Formula & Space group & Functional & Result \\
\hline
In$_{3}$AgBa$_{2}$Ge$_{4}$ & No. 115 & r²SCAN & average partial charge on barium by Bader partitioning 1.29 e; average partial charge on silver by Bader partitioning -0.27 e; average partial charge on indium by Bader partitioning 0.17 e; average partial charge on germanium by Bader partitioning -0.70 e \\
GaTeI$_{7}$ & No. 7 & r2SCAN+rVV10 & average partial charge on gallium by Bader partitioning 1.04 e; average partial charge on tellurium by Bader partitioning 0.80 e; average partial charge on iodine by Bader partitioning -0.26 e \\